With r²SCAN, we obtain for amorphous Fe30Co28Ni22Zr20 (remark: a learned potential made the glass) a ρ of 7.99 g/cm^3.